formula & symmetry & functional & elastic stiffness coefficient c44 [GPa] & polycrystalline Poisson's ratio ν (Hill average) & isotropic aggregate V_P [km s⁻¹] & shear sound speed (polycrystalline) [km s⁻¹] & Debye temperature from elastic constants [K] \\
\hline
wurtzite SiGe & No. 186 & GFN1-xTB (tight binding) & 29.96 & 0.284 & 5.920 & 3.252 & 378.6 \\
Ta8Mo & No. 139 & SevenNet-l3i5 (machine-learned potential) & 26.84 & 0.431 & 3.929 & 1.363 & 176.0 \\